Computed values

compound; space group; method; conventional cell volume (hexagonal axes, Z = 3) [Å³]
BaLa2Co; R-3m; DFT (PBEsol); 416.7